Crystal, Symmetry, Method, Result
Zr2FePdCu2In2, "P-4m2, #115", r2SCAN meta-GGA, Drude plasma frequency 3.19 eV; rms Fermi velocity ⟨v_F²⟩^(1/2) 3.69 ×10⁵ m/s; interconnect figure of merit ρλ 18.6 ×10⁻¹⁶ Ω m²; smallest principal plasma frequency 3.16 eV; largest principal plasma frequency 3.21 eV; resistivity scaling figure of merit ρλ for the best axis 18.5 ×10⁻¹⁶ Ω m²
Sr2Au3Al4Sb, "P-4m2, #115", r2SCAN meta-GGA, Drude plasma frequency 4.22 eV; rms Fermi velocity ⟨v_F²⟩^(1/2) 6.14 ×10⁵ m/s; interconnect figure of merit ρλ 18.2 ×10⁻¹⁶ Ω m²; smallest principal plasma frequency 2.47 eV; largest principal plasma frequency 4.86 eV; resistivity scaling figure of merit ρλ for the best axis 13.9 ×10⁻¹⁶ Ω m²
Zr5SiSb3, "P6_3/mcm, #193", r2SCAN meta-GGA, Drude plasma frequency 2.52 eV; rms Fermi velocity ⟨v_F²⟩^(1/2) 3.48 ×10⁵ m/s; interconnect figure of merit ρλ 29.7 ×10⁻¹⁶ Ω m²; smallest principal plasma frequency 2.23 eV; largest principal plasma frequency 3.02 eV; resistivity scaling figure of merit ρλ for the best axis 21.8 ×10⁻¹⁶ Ω m²
CrRh8Pt2, "C2/m, #12", r2SCAN meta-GGA, Drude plasma frequency 5.54 eV; rms Fermi velocity ⟨v_F²⟩^(1/2) 3.90 ×10⁵ m/s; interconnect figure of merit ρλ 6.98 ×10⁻¹⁶ Ω m²; smallest principal plasma frequency 5.30 eV; largest principal plasma frequency 5.72 eV; resistivity scaling figure of merit ρλ for the best axis 6.71 ×10⁻¹⁶ Ω m²
Pd4Cu3In, P4/mmm, r2SCAN meta-GGA, Drude plasma frequency 5.87 eV; rms Fermi velocity ⟨v_F²⟩^(1/2) 8.69 ×10⁵ m/s; interconnect figure of merit ρλ 12.7 ×10⁻¹⁶ Ω m²; smallest principal plasma frequency 5.62 eV; largest principal plasma frequency 6.36 eV; resistivity scaling figure of merit ρλ for the best axis 10.4 ×10⁻¹⁶ Ω m²
TiRhIrAl, "F-43m, #216", r2SCAN meta-GGA, Drude plasma frequency 3.24 eV; rms Fermi velocity ⟨v_F²⟩^(1/2) 3.43 ×10⁵ m/s; interconnect figure of merit ρλ 16.6 ×10⁻¹⁶ Ω m²; spin polarisation of the current 53 %
Sr3Zn2In, "P4/mmm, #123", r2SCAN meta-GGA, Drude plasma frequency 4.65 eV; rms Fermi velocity ⟨v_F²⟩^(1/2) 6.54 ×10⁵ m/s; interconnect figure of merit ρλ 16.3 ×10⁻¹⁶ Ω m²; smallest principal plasma frequency 4.14 eV; largest principal plasma frequency 4.89 eV; resistivity scaling figure of merit ρλ for the best axis 14.2 ×10⁻¹⁶ Ω m²
Ti2TaCo, "P4/mmm, #123", r2SCAN meta-GGA, Drude plasma frequency 4.09 eV; rms Fermi velocity ⟨v_F²⟩^(1/2) 3.42 ×10⁵ m/s; interconnect figure of merit ρλ 11.4 ×10⁻¹⁶ Ω m²; smallest principal plasma frequency 2.88 eV; largest principal plasma frequency 4.57 eV; resistivity scaling figure of merit ρλ for the best axis 9.26 ×10⁻¹⁶ Ω m²
Sc4RuCu2Al, "R-3m, #166", r2SCAN meta-GGA, Drude plasma frequency 3.74 eV; rms Fermi velocity ⟨v_F²⟩^(1/2) 4.09 ×10⁵ m/s; interconnect figure of merit ρλ 15.1 ×10⁻¹⁶ Ω m²; smallest principal plasma frequency 2.99 eV; largest principal plasma frequency 4.06 eV; resistivity scaling figure of merit ρλ for the best axis 12.9 ×10⁻¹⁶ Ω m²
Os, P63/mmc, r2SCAN meta-GGA, Drude plasma frequency 8.59 eV; rms Fermi velocity ⟨v_F²⟩^(1/2) 8.27 ×10⁵ m/s; interconnect figure of merit ρλ 5.60 ×10⁻¹⁶ Ω m²; smallest principal plasma frequency 8.10 eV; largest principal plasma frequency 9.48 eV; resistivity scaling figure of merit ρλ for the best axis 4.39 ×10⁻¹⁶ Ω m²
La2Ir3PtP4, P-4m2, r2SCAN meta-GGA, Drude plasma frequency 3.10 eV; rms Fermi velocity ⟨v_F²⟩^(1/2) 4.06 ×10⁵ m/s; interconnect figure of merit ρλ 22.4 ×10⁻¹⁶ Ω m²; smallest principal plasma frequency 2.32 eV; largest principal plasma frequency 3.43 eV; resistivity scaling figure of merit ρλ for the best axis 18.2 ×10⁻¹⁶ Ω m²
Y2NiGa10, "I4/mmm, #139", r2SCAN meta-GGA, Drude plasma frequency 3.70 eV; rms Fermi velocity ⟨v_F²⟩^(1/2) 6.76 ×10⁵ m/s; interconnect figure of merit ρλ 27.7 ×10⁻¹⁶ Ω m²; smallest principal plasma frequency 1.88 eV; largest principal plasma frequency 4.33 eV; resistivity scaling figure of merit ρλ for the best axis 21.0 ×10⁻¹⁶ Ω m²
YNb2Ir2, I4/mmm, r2SCAN meta-GGA, Drude plasma frequency 4.20 eV; rms Fermi velocity ⟨v_F²⟩^(1/2) 4.57 ×10⁵ m/s; interconnect figure of merit ρλ 13.8 ×10⁻¹⁶ Ω m²; smallest principal plasma frequency 3.81 eV; largest principal plasma frequency 4.38 eV; resistivity scaling figure of merit ρλ for the best axis 13.0 ×10⁻¹⁶ Ω m²
Ag2Au3F6, "R-3c, #167", r2SCAN meta-GGA, Drude plasma frequency 2.49 eV; rms Fermi velocity ⟨v_F²⟩^(1/2) 2.97 ×10⁵ m/s; interconnect figure of merit ρλ 28.3 ×10⁻¹⁶ Ω m²; smallest principal plasma frequency 1.60 eV; largest principal plasma frequency 2.83 eV; resistivity scaling figure of merit ρλ for the best axis 24.9 ×10⁻¹⁶ Ω m²
NbRhIrIn, "I-4m2, #119", r2SCAN meta-GGA, Drude plasma frequency 2.61 eV; rms Fermi velocity ⟨v_F²⟩^(1/2) 3.44 ×10⁵ m/s; interconnect figure of merit ρλ 29.3 ×10⁻¹⁶ Ω m²; smallest principal plasma frequency 1.78 eV; largest principal plasma frequency 3.77 eV; resistivity scaling figure of merit ρλ for the best axis 16.5 ×10⁻¹⁶ Ω m²
Hf3RhIr2, "P4/mmm, #123", r2SCAN meta-GGA, Drude plasma frequency 6.25 eV; rms Fermi velocity ⟨v_F²⟩^(1/2) 6.38 ×10⁵ m/s; interconnect figure of merit ρλ 8.30 ×10⁻¹⁶ Ω m²; smallest principal plasma frequency 4.55 eV; largest principal plasma frequency 6.94 eV; resistivity scaling figure of merit ρλ for the best axis 6.67 ×10⁻¹⁶ Ω m²
PdCu5Au4, P4/mmm, r2SCAN meta-GGA, Drude plasma frequency 7.11 eV; rms Fermi velocity ⟨v_F²⟩^(1/2) 10.2 ×10⁵ m/s; interconnect figure of merit ρλ 10.3 ×10⁻¹⁶ Ω m²; smallest principal plasma frequency 7.09 eV; largest principal plasma frequency 7.15 eV; resistivity scaling figure of merit ρλ for the best axis 9.72 ×10⁻¹⁶ Ω m²
Mg2IrBi, "P4/mmm, #123", r2SCAN meta-GGA, Drude plasma frequency 7.23 eV; rms Fermi velocity ⟨v_F²⟩^(1/2) 11.2 ×10⁵ m/s; interconnect figure of merit ρλ 11.6 ×10⁻¹⁶ Ω m²; smallest principal plasma frequency 5.30 eV; largest principal plasma frequency 8.03 eV; resistivity scaling figure of merit ρλ for the best axis 10.2 ×10⁻¹⁶ Ω m²
Na2Pd2USe4, "C2/m, #12", r2SCAN meta-GGA, Drude plasma frequency 0.90 eV; rms Fermi velocity ⟨v_F²⟩^(1/2) 1.73 ×10⁵ m/s; interconnect figure of merit ρλ 117 ×10⁻¹⁶ Ω m²; smallest principal plasma frequency 0.36 eV; largest principal plasma frequency 1.35 eV; resistivity scaling figure of merit ρλ for the best axis 57.1 ×10⁻¹⁶ Ω m²
Ba4Ir3O10, "P2_1/c, #14", r2SCAN meta-GGA, Drude plasma frequency 0.57 eV; rms Fermi velocity ⟨v_F²⟩^(1/2) 0.91 ×10⁵ m/s; interconnect figure of merit ρλ 154 ×10⁻¹⁶ Ω m²; smallest principal plasma frequency 0.35 eV; largest principal plasma frequency 0.66 eV; resistivity scaling figure of merit ρλ for the best axis 121 ×10⁻¹⁶ Ω m²
Ti5Ga2Si2, "Cmce, #64", r2SCAN meta-GGA, Drude plasma frequency 2.37 eV; rms Fermi velocity ⟨v_F²⟩^(1/2) 2.20 ×10⁵ m/s; interconnect figure of merit ρλ 20.7 ×10⁻¹⁶ Ω m²; smallest principal plasma frequency 1.43 eV; largest principal plasma frequency 2.82 eV; resistivity scaling figure of merit ρλ for the best axis 15.0 ×10⁻¹⁶ Ω m²
Ag3RuCl8, C222, r²SCAN+rVV10, Drude plasma frequency 1.66 eV; rms Fermi velocity ⟨v_F²⟩^(1/2) 2.44 ×10⁵ m/s; interconnect figure of merit ρλ 50.2 ×10⁻¹⁶ Ω m²; smallest principal plasma frequency 0.40 eV; largest principal plasma frequency 2.32 eV; resistivity scaling figure of merit ρλ for the best axis 25.7 ×10⁻¹⁶ Ω m²
BiIn4Te3, "I4/mmm, #139", r²SCAN+rVV10, Drude plasma frequency 6.06 eV; rms Fermi velocity ⟨v_F²⟩^(1/2) 11.5 ×10⁵ m/s; interconnect figure of merit ρλ 15.5 ×10⁻¹⁶ Ω m²; smallest principal plasma frequency 5.79 eV; largest principal plasma frequency 6.20 eV; resistivity scaling figure of merit ρλ for the best axis 14.6 ×10⁻¹⁶ Ω m²
ScZr3C2S2, "P3m1, #156", r2SCAN meta-GGA, Drude plasma frequency 3.15 eV; rms Fermi velocity ⟨v_F²⟩^(1/2) 3.91 ×10⁵ m/s; interconnect figure of merit ρλ 20.4 ×10⁻¹⁶ Ω m²; smallest principal plasma frequency 1.77 eV; largest principal plasma frequency 3.65 eV; resistivity scaling figure of merit ρλ for the best axis 15.8 ×10⁻¹⁶ Ω m²
Ag14InAl, "Amm2, #38", r2SCAN meta-GGA, Drude plasma frequency 7.18 eV; rms Fermi velocity ⟨v_F²⟩^(1/2) 10.9 ×10⁵ m/s; interconnect figure of merit ρλ 11.4 ×10⁻¹⁶ Ω m²; smallest principal plasma frequency 6.67 eV; largest principal plasma frequency 7.47 eV; resistivity scaling figure of merit ρλ for the best axis 10.4 ×10⁻¹⁶ Ω m²
La13Au2, P-1, r2SCAN meta-GGA, Drude plasma frequency 1.58 eV; rms Fermi velocity ⟨v_F²⟩^(1/2) 1.65 ×10⁵ m/s; interconnect figure of merit ρλ 35.4 ×10⁻¹⁶ Ω m²; smallest principal plasma frequency 1.42 eV; largest principal plasma frequency 1.71 eV; resistivity scaling figure of merit ρλ for the best axis 31.3 ×10⁻¹⁶ Ω m²
Sr2Zn3Ga, "Cm, #8", r2SCAN meta-GGA, Drude plasma frequency 3.51 eV; rms Fermi velocity ⟨v_F²⟩^(1/2) 5.03 ×10⁵ m/s; interconnect figure of merit ρλ 23.1 ×10⁻¹⁶ Ω m²; smallest principal plasma frequency 2.79 eV; largest principal plasma frequency 4.03 eV; resistivity scaling figure of merit ρλ for the best axis 17.6 ×10⁻¹⁶ Ω m²
ZrMnSi2, "Immm, #71", r2SCAN meta-GGA, Drude plasma frequency 1.72 eV; rms Fermi velocity ⟨v_F²⟩^(1/2) 2.12 ×10⁵ m/s; interconnect figure of merit ρλ 39.0 ×10⁻¹⁶ Ω m²; smallest principal plasma frequency 1.58 eV; largest principal plasma frequency 1.96 eV; resistivity scaling figure of merit ρλ for the best axis 34.2 ×10⁻¹⁶ Ω m²